Calculated properties

According to r2SCAN+rVV10, V2Se in P4/nmm has a slope of ln(magnetic moment) vs. ln(volume) of 2.96 and a hydrostatic bulk modulus of 60.3 GPa.
According to r²SCAN, A15 V3Ga in Pm-3n has a slope of ln(magnetic moment) vs. ln(volume) of 2.92 and a hydrostatic bulk modulus of 136 GPa.
At the r²SCAN level, HfFeRhIn in F-43m, #216 shows a slope of ln(magnetic moment) vs. ln(volume) of 1.21 and a hydrostatic bulk modulus of 152 GPa.
At the r²SCAN level, Mn3Co in I4/mmm, #139 shows a slope of ln(magnetic moment) vs. ln(volume) of 0.73 and a hydrostatic bulk modulus of 105 GPa.
According to r²SCAN, Ni3Pt in Pmmm, #47 has a slope of ln(magnetic moment) vs. ln(volume) of 0.83 and a hydrostatic bulk modulus of 223 GPa.
At the r²SCAN level, GaCr2Ti2S8 in Imm2, #44 shows a slope of ln(magnetic moment) vs. ln(volume) of 0.38 and a hydrostatic bulk modulus of 69.4 GPa.
According to r²SCAN, Ti4NbFe5 in P4/mmm has a slope of ln(magnetic moment) vs. ln(volume) of 4.87 and a hydrostatic bulk modulus of 187 GPa.
At the r²SCAN level, ZrMn6Si6 in P6/mmm, #191 shows a slope of ln(magnetic moment) vs. ln(volume) of 1.11 and a hydrostatic bulk modulus of 173 GPa.
According to r²SCAN, GdCu2Ge2 in I4/mmm, #139 has a slope of ln(magnetic moment) vs. ln(volume) of 0.02 and a hydrostatic bulk modulus of 109 GPa.
According to r²SCAN, MnCo3 in Pmmn, #59 has a slope of ln(magnetic moment) vs. ln(volume) of 0.42 and a hydrostatic bulk modulus of 165 GPa.
According to r²SCAN, MnNi5Zn2 in I4/mmm, #139 has a slope of ln(magnetic moment) vs. ln(volume) of 0.69 and a hydrostatic bulk modulus of 174 GPa.
According to r²SCAN, Sr6NiPd in P-31c, #163 has a slope of ln(magnetic moment) vs. ln(volume) of 1.68 and a hydrostatic bulk modulus of 18.0 GPa.
According to r²SCAN, Co2VIn in P4/mmm, #123 has a slope of ln(magnetic moment) vs. ln(volume) of 1.47 and a hydrostatic bulk modulus of 158 GPa.
At the r²SCAN level, V2AuAl in P4/mmm shows a slope of ln(magnetic moment) vs. ln(volume) of 1.62 and a hydrostatic bulk modulus of 144 GPa.
According to r²SCAN, NiRhPd4 in C2/m, #12 has a slope of ln(magnetic moment) vs. ln(volume) of 1.42 and a hydrostatic bulk modulus of 187 GPa.
At the r²SCAN level, Fe2NbGe in Fm-3m, #225 shows a slope of ln(magnetic moment) vs. ln(volume) of 2.36 and a hydrostatic bulk modulus of 174 GPa.
At the r2SCAN+rVV10 level, LaScAs in P4/nmm, #129 shows a slope of ln(magnetic moment) vs. ln(volume) of 0.09.
According to r²SCAN, Ru-1212 (Sr2EuCu2RuO8) in P4/mmm, #123 has a slope of ln(magnetic moment) vs. ln(volume) of 0.13 and a hydrostatic bulk modulus of 141 GPa.
At the r²SCAN level, Ti5Ta4W2 in P-1, #2 shows a slope of ln(magnetic moment) vs. ln(volume) of 9.88 and a hydrostatic bulk modulus of 157 GPa.
At the r²SCAN level, CuMnIn4S8 in R3m shows a slope of ln(magnetic moment) vs. ln(volume) of 0.53 and a hydrostatic bulk modulus of 76.0 GPa.
According to r²SCAN, ScMnPt6 in P4/mmm, #123 has a slope of ln(magnetic moment) vs. ln(volume) of 0.55 and a hydrostatic bulk modulus of 222 GPa.
According to r²SCAN, Ti3PdPt2ZnIn2 in Amm2, #38 has a slope of ln(magnetic moment) vs. ln(volume) of -0.27 and a hydrostatic bulk modulus of 143 GPa.
According to r²SCAN, Ti2Co2Ir2ZnGa in P-4m2 has a slope of ln(magnetic moment) vs. ln(volume) of 1.74 and a hydrostatic bulk modulus of 204 GPa.
At the r2SCAN+rVV10 level, CrMoS4 in P-6m2, #187 shows a slope of ln(magnetic moment) vs. ln(volume) of 0.64 and a hydrostatic bulk modulus of 33.1 GPa.
At the r²SCAN level, BaSr6Ca6 in P6/mmm, #191 shows a slope of ln(magnetic moment) vs. ln(volume) of -0.05 and a hydrostatic bulk modulus of 13.2 GPa.
At the r²SCAN level, Y6VO12 in R-3, #148 shows a slope of ln(magnetic moment) vs. ln(volume) of 0.35 and a hydrostatic bulk modulus of 162 GPa.
At the r²SCAN level, Sc2FeRhGa4 in Amm2, #38 shows a slope of ln(magnetic moment) vs. ln(volume) of 0.95.
According to r²SCAN, Fe2TeS3 in Pm, #6 has a slope of ln(magnetic moment) vs. ln(volume) of 0.60 and a hydrostatic bulk modulus of 55.4 GPa.
According to r²SCAN, Fe5Ga2Si in I4/mmm, #139 has a slope of ln(magnetic moment) vs. ln(volume) of 0.78 and a hydrostatic bulk modulus of 154 GPa.
At the r²SCAN level, Nb6VNi in I4/mmm, #139 shows a slope of ln(magnetic moment) vs. ln(volume) of 9.01 and a hydrostatic bulk modulus of 169 GPa.
At the r2SCAN+rVV10 level, MnGe2Te4 in R-3m, #166 shows a slope of ln(magnetic moment) vs. ln(volume) of 0.25 and a hydrostatic bulk modulus of 32.8 GPa.
According to r²SCAN, Sm3Rh in Pnma (remark: 4f moments left out) has a slope of ln(magnetic moment) vs. ln(volume) of 4.07 and a hydrostatic bulk modulus of 49.7 GPa.